{"compound": "InAl5As6(100) surface", "space_group": "C2, no. 5", "system": "6.1 Å film", "method": "EV93", "calculated E_g (direct) [eV]": 0.656}
{"compound": "MgAg8Ga6", "space_group": "R-3, no. 148", "method": "r2SCAN meta-GGA", "silver 4d density of states at the Fermi energy per eV per silver atom": 0.050, "gallium 4s density of states at the Fermi energy per eV per gallium atom": 0.090, "gallium 4p density of states at the Fermi energy per eV per gallium atom": 0.40}
{"compound": "KBeAcF6", "space_group": "P21/m", "method": "r²SCAN shifted to the HSE06 gap", "long-wavelength refractive index": 1.45, "high-frequency dielectric constant": 2.11, "real part of the complex refractive index at 589 nm": 1.46, "Δn(λ → ∞)": 0.010, "Δn(589 nm)": 0.011, "Abbe number (ν_d)": 110}
{"compound": "Ni7Ge3", "space_group": "C2/m", "method": "r2SCAN meta-GGA", "elastic constant C11 [GPa]": 284, "elastic constant C12 [GPa]": 189, "elastic constant C13 [GPa]": 137, "elastic constant C22 [GPa]": 230, "elastic constant C23 [GPa]": 143, "elastic constant C33 [GPa]": 294}
{"compound": "Hf8MnCo2", "space_group": "C2/m, no. 12", "method": "r2SCAN meta-GGA", "interband ε_2 at 0.5 eV": 54, "interband ε_2 at 0.75 eV": 34, "interband ε_2 at 1 eV": 25, "interband ε_2 at 1.25 eV": 25, "interband ε_2 at 1.5 eV": 25, "interband ε_2 at 2 eV": 26}
{"compound": "Au2InAsSe4", "space_group": "P1, no. 1", "method": "r²SCAN+rVV10", "ΔE_hull [meV atom⁻¹]": 122, "crystal binding energy relative to isolated atoms [eV atom⁻¹]": 3.18, "density [g/cm³]": 7.37, "formation energy E_f calculated with spin–orbit coupling (SOC) [eV atom⁻¹]": -0.148}
{"compound": "Cu2GeS3 (copper germanium sulfide)", "space_group": "Cmc21, no. 36", "method": "PET-OMat-S (machine-learned potential)", "lowest optical phonon frequency at Γ (imaginary shown as negative) [cm-1]": 58.01, "average κ_L at 300 K [W/(m K)]": 4.724, "isotropic average of the lattice thermal conductivity tensor at 300 K in the absence of isotopic disorder [W/(m K)]": 4.757, "experiment": "Cu2GeS3 (high-temperature, F-43m): thermal conductivity = 1.2 W/(m K) (300 K)"}
{"compound": "YB12 (100) [Fm-3m] contact on WO3 (001) [P4/nmm]", "method": "r²SCAN+rVV10 with HSE06 band edges", "remark": "this method failed a lab check: a barrier's change between two metals on one substrate", "Schottky barrier to the conduction band [eV]": -0.92, "Schottky barrier to the valence band [eV]": 2.58}
{"compound": "Hf2TiAuN", "space_group": "P4/mmm, no. 123", "method": "r2SCAN meta-GGA", "net magnetic moment μ [μB per atom]": 0.0}
{"compound": "Sc4Ru3Pt", "space_group": "R-3m", "method": "r2SCAN meta-GGA", "λ at the reflectance dip [nm]": 440, "minimum reflectance of the dip [%]": 36}
{"compound": "Sr2Pt2Ga3Sn", "space_group": "Cm, no. 8", "method": "r2SCAN meta-GGA", "interband ε_2 at 0.5 eV": 50, "interband ε_2 at 0.75 eV": 46, "interband ε_2 at 1 eV": 28, "interband ε_2 at 1.25 eV": 20, "interband ε_2 at 1.5 eV": 22, "interband ε_2 at 2 eV": 13}
{"compound": "Ce2Ni12P7", "space_group": "P-6, no. 174", "method": "r2SCAN meta-GGA", "D(E_F) [per eV per atom]": 0.66}
{"compound": "Cu3(PO4)F3", "space_group": "R3", "method": "r2SCAN meta-GGA", "mean vibrational wavenumber of the Cu sublattice [cm-1]": 195, "mean vibrational wavenumber of the P sublattice [cm-1]": 611, "mean vibrational wavenumber of the O sublattice [cm-1]": 508, "mean vibrational wavenumber of the F sublattice [cm-1]": 295}
{"compound": "Cs3Ce2AcS6", "space_group": "C2/m, no. 12", "method": "r²SCAN+rVV10", "ΔH_f [eV atom⁻¹]": -2.1}
{"compound": "Sc2NiAg", "space_group": "P4/mmm, no. 123", "method": "BEEF-vdW", "remark": "doubtful: it includes the strain energy of another functional's geometry", "ΔH_f [eV atom⁻¹]": -0.4}
{"compound": "2H-vanadium ditelluride(0001) surface", "space_group": "P63/mmc, no. 194", "method": "r²SCAN+rVV10", "surface ionization potential [eV]": 5.3}
{"compound": "Y3Mg3RhCuAu", "space_group": "P-6", "method": "r2SCAN meta-GGA", "resistivity–mean free path product along the worst axis [×10⁻¹⁶ Ω m²]": 27.1}
{"compound": "Co2NiGa3(110) surface", "space_group": "P4/mmm, no. 123", "system": "3.9 Å film", "method": "r²SCAN+rVV10", "calculated bandgap [eV]": 0.0}
{"compound": "Y2V4Si3C3", "space_group": "C2/c, no. 15", "method": "r2SCAN meta-GGA", "resistivity–mean free path product along the worst axis [×10⁻¹⁶ Ω m²]": 37.4, "spin polarization P of the electric current [%]": -6}
{"compound": "C16H12FIO3S", "space_group": "P-1, no. 2", "method": "r²SCAN+rVV10", "calculated direct band gap [eV]": 3.31, "calculated SOC-corrected band gap [eV]": 3.27}
{"compound": "PrAlH6", "space_group": "R-3m, no. 166", "method": "r²SCAN shifted to the HSE06 gap", "remark": "4f levels left out", "photon energy at which the direct absorption coefficient reaches 1 μm⁻¹ [eV]": 3.79, "calculated absorption onset relative to the band gap [eV]": 0.81, "photon energy at which the direct absorption coefficient reaches 10 μm⁻¹ [eV]": 4.06, "α_dir(589 nm) [per μm]": 0.00, "ideal PCE at 0.5 μm absorber thickness (direct transitions only) [%]": 0.2}
{"compound": "CaGaI3", "space_group": "Pnma, no. 62", "method": "r2SCAN meta-GGA", "density [g/cm³]": 3.94, "decomposition energy (negative if stable) [meV atom⁻¹]": 63, "crystal binding energy relative to isolated atoms [eV atom⁻¹]": 2.96}
{"compound": "Ni5AgSn2", "space_group": "R3m, no. 160", "system": "at 2 GPa", "method": "GGA-PBEsol", "average volume per atom [Å³/atom]": 13}
{"compound": "rutile stannic oxide", "system": "+0.75% biaxial strain in the (100) plane", "method": "HISS", "lowest optical phonon frequency at Γ (imaginary shown as negative) [cm-1]": 144.3}
{"compound": "MoFeP metallic glass (atomic ratio Mo:Fe:P = 54:40:6)", "method": "r2SCAN meta-GGA", "remark": "a learned potential made the glass; some cells are partly ordered", "harmonic specific heat at 500 K [kJ/(kg K)]": 0.320, "harmonic specific heat at 600 K [kJ/(kg K)]": 0.322}
{"compound": "Sr2Au3Al4Ge", "space_group": "P-4m2, no. 115", "method": "r2SCAN meta-GGA", "interband ε_2 at 3 eV": 9.0, "interband ε_2 at 5 eV": 4.9}
{"compound": "ZnCoAlO4", "space_group": "P4122, no. 91", "method": "r²SCAN+U", "average volume per atom [Å³/atom]": 9}
{"compound": "Rb2CdCr2O8·2H2O", "space_group": "P-1, no. 2", "method": "r2SCAN meta-GGA", "electron effective mass for density of states calculations [m0]": 4.7, "effective density of states for electrons at T = 300 K [cm^-3]": 2.6e+20, "energy difference between the first and second conduction bands [eV]": 0.05, "hole eff. mass [m0]": 5.7, "m_h* (DOS) [m0]": 4.5, "effective valence band density of states (300 K) [cm^-3]": 2.4e+20}
{"compound": "A15 W3Si", "space_group": "Pm-3n, no. 223", "method": "PBEsol + SOC", "electron-phonon coupling strength": 0.46, "Σλ_ν/λ for the three lowest phonon branches (ν = 1–3) [%]": 12, "T_c [K]": 0.86, "T_c (anisotropic) [K]": 0.89, "T_c^McMillan [K]": 0.96, "critical temperature T_c estimated with the Allen–Dynes equation [K]": 0.97, "experiment": "superconducting temperature = 1.2 K (A15)"}
{"compound": "Cd2SnO4", "space_group": "Pbam", "system": "carriers: electrons", "method": "a model fitted to full electron-phonon transport (PBEsol, on bands fitted to HSE06's)", "optimized power factor S²σ for electron doping (directional mean, model calibrated on full matrix elements) [μW/(cm K²)]": 3.6}
{"compound": "Co3Ni2Si5", "space_group": "P4/mmm, no. 123", "method": "mBEEF", "net magnetic moment μ [μB per atom]": 0.3}
{"compound": "CaLa2Pd9", "space_group": "R-3m", "method": "r2SCAN meta-GGA", "d_NN(Pd–Pd) [Å]": 2.68, "La–Pd nearest-neighbor distance [Å]": 3.05, "Ca–Pd nearest-neighbor distance [Å]": 3.12}